r²SCAN run on orthorhombic Hf6C4P in Cmcm finished: permittivity at 633 nm (ε1) = 5.1, permittivity at 633 nm (ε2) = 15
r²SCAN run on Sc3CS2 in Immm finished: permittivity at 633 nm (ε1) = 8.4, permittivity at 633 nm (ε2) = 3.7